* CaLa (space group P-3m1): PET-OMAD-S (machine-learned potential) cell volume (4 atoms) 150.0 Å³, volume per atom 37.49 Å³
* K$_{2}$PdAs$_{2}$ (space group Cmcm): GGA-PBE cell volume (20 atoms) 584.2 Å³
* Co4Be2SiB (space group I4/mmm): r²SCAN cell volume (16 atoms) 138.6 Å³
* PbGe$_{7}$ (space group P3m1): DFT-LDA cell volume (Z = 1) 196.5 Å³
* Zn$_{2}$Hg$_{2}$STe$_{3}$ (space group Cm): r²SCAN cell volume 472.3 Å³, number of formula units Z 2
* BaIn$_{2}$Te$_{4}$ (space group I422): r²SCAN+SOC cell volume 540.7 Å³, number of atoms in the cell 14
* TiV$_{3}$C$_{2}$N$_{2}$ (space group I4/mmm): PET-MAD-S 1.6 (machine-learned potential) cell volume (Z = 2) 144.7 Å³
* CdGeN$_{2}$ (space group P3m1): GGA-PBEsol cell volume (Z = 1) 53.79 Å³, volume per atom 13.45 Å³
* KBa5BiZn3Ge5O21 (space group P21): r²SCAN cell volume 1197 Å³, number of atoms in the cell 72, volume per atom 16.62 Å³
* Zn$_{8}$Ge$_{3}$Si$_{4}$CP$_{16}$ (space group I-4): r²SCANh cell volume (64 atoms) 1190 Å³
* Pd$_{5}$AgAl$_{6}$ (space group P2/m): r²SCAN cell volume (Z = 1) 173.8 Å³
* Sc$_{3}$PdPt$_{2}$Sn$_{3}$ (space group P-62m): r²SCAN cell volume 175.4 Å³, number of formula units Z 1
* perovskite RbMnF3 (space group Pm-3m): PBE+D3 cell volume 78.05 Å³, number of formula units Z 1, volume per atom 15.61 Å³
* Ti$_{5}$VC$_{3}$ (space group C2/m): r²SCAN cell volume 458.6 Å³, number of formula units Z 4
* Mo$_{2}$Cr$_{2}$CN$_{3}$ (space group P3m1): MACE-MPA-0 (machine-learned potential) cell volume (Z = 1) 74.56 Å³
* Zr$_{4}$TiC$_{4}$ (space group I4/m): PET-OMat-S (machine-learned potential) cell volume 251.0 Å³, number of atoms in the cell 18